DFT results

trigonal radium zinc fluoride (Ra₂ZnF₆) in P3̄m1 by PET-MAD-S 1.6 (machine-learned potential) => cell volume (9 atoms) 144.6 Å³
rhombohedral BaCeO₃ by DFT (r2SCAN) => cell volume (hexagonal axes) 515.1 Å³, number of formula units Z 6